At the r2SCAN+rVV10 level, Ca2YAgSe4 in P2/m shows an average phonon frequency of the Ag atoms of 43 1/cm, an average phonon frequency of the Ca atoms of 178 1/cm, an average phonon frequency of the Y atoms of 134 1/cm and an average phonon frequency of the Se atoms of 130 1/cm.
According to r²SCAN, UTeS in Pnma has a U 6d partial density of states at the Fermi level per eV per U atom of 0.012, a U 5f partial density of states at the Fermi level per eV per U atom of 0.37, a Te 5s partial density of states at the Fermi level per eV per Te atom of 0.00, a Te 5p partial density of states at the Fermi level per eV per Te atom of 0.022 and a S 3p partial density of states at the Fermi level per eV per S atom of 0.011.